{"formula": "ZrGeSi2Te6", "sg": "R3, No. 146", "xc": "r2SCAN+D4", "net spin moment [μB per atom]": 0.0}
{"formula": "VSi4C5", "sg": "R3m, No. 160", "xc": "r2SCAN meta-GGA", "net spin moment [μB per atom]": 0.1}